Calculated properties

CsTbSiS$_4$ (No. 19), (001) slab, terminated by Cs over S, from the bulk band edges
functional: HSE06 hybrid DFT
remark: 4f levels left out
CBM depth below vacuum: 0.46 eV